1. C12H16O2 (P21/c): r2SCAN+rVV10 shifted to the HSE06 gap threshold energy for direct absorption of 1 per micrometer 5.20 eV, calculated absorption onset relative to the band gap 0.13 eV, threshold energy for direct absorption of 10 per micrometer 6.71 eV, direct-transition absorption coefficient α(589 nm) 0.00 per μm, maximum theoretical PV efficiency for a 0.5-micrometer-thick absorber (direct absorption only) 0.0 %